DFT results

Within r2SCAN+SOC, electrons in LaMgB3O7 (space group Cmme) is found to have a maximum S²σ/τ at room temperature of 14 ×10¹⁰ W/(m K² s), a maximum S²σ/τ at 600 K of 14 ×10¹⁰ W/(m K² s) and a maximum S²σ/τ at 900 K of 12 ×10¹⁰ W/(m K² s).